DFT results

Ru (0001)/SrSnO3 (001) by r²SCAN+rVV10 (remark: the interface didn't stay intact; this method failed a lab check: a work of adhesion's change between two substrates) -> work of separation W_sep 2.25 J m⁻², W_adh (upper limit 2 × metal surface energy) 2.25 J m⁻², contact angle (CA) 108 °
BaO3Ti (No. 20), Ba_i defect by HSE06 -> transition level ε(+/2+) measured from the VBM 3.18 eV, transition level ε(+/2+) measured down from the CBM 0.42 eV
AgHg2InS4 (No. 8) by r²SCAN+rVV10 -> elastic modulus c46 -0.9 GPa
La2O6S (No. 15), C_O defect, Wyckoff position 8f (0.09, 0.37, 0.79) by r²SCAN with HSE06 band edges (remark: further charges may be stable) -> N_unpaired (q = +4) 0.00, N_unpaired (q = +2) 0.00, N_unpaired (q = -1) 1, N_unpaired (q = -2) 0.00
monoclinic HfO2, (H_i–Mg_Hf) defect complex by HSE06 (remark: the host may rearrange around Mg_Hf–H_i(+1)) -> total magnetization for charge state q = +1 0 Bohr magnetons
a-O-Al-Si (25 at.% Al and 12.5 at.% Si, balance O), Ge_Al defect, average over sites by HSE06 (remark: this method failed its lab check; a learned potential made the glass; HSE06 spreads holes too much in silica) -> effective U for charge state 0 -0.49 eV
CsRbWF6 (P-31c) by r²SCAN+U shifted to the HSE06 gap -> refractive index in the long-wavelength limit 1.46, ε_∞ 2.13, n at 589 nm 1.47, long-wavelength Δn 0.014, Δn(589 nm) 0.012, direct absorption edge (α = 1 μm⁻¹) 6.12 eV
MgV4Se8 (C2/m) by r2SCAN -> μ_0M 0.26 T
MgS4Zn3 (No. 121), N_S defect by r²SCAN with HSE06 band edges (remark: further charges may be stable) -> ZPL energy for electron capture by the 0 charge state 2.85 eV, lattice relaxation energy for electron capture by the 0 charge state 0.52 eV, mean phonon energy ħω for electron capture at q = 0 40 meV, HR factor S, lower limit (e⁻ capture, charge state 0) 13.0, classical electron capture barrier for charge state 0 2.59 eV, luminescence peak if a centre of charge 0 captures an electron radiatively 2.32 eV
CaCd2Cs2S4 (No. 12) by PET-OMAD-S (machine-learned potential) -> bulk modulus 28 GPa
MoSSe (No. 164), Tm_Mo defect by HSE06 (remark: further charges may be stable; 4f levels left out) -> transition level ε(-/0) measured from the VBM 0.21 eV, transition level ε(-/0) measured down from the CBM 1.09 eV
Br6RhSc (No. 5), in the RhAlBr6 lattice by N12 -> computed minimum vertical band gap 1.612 eV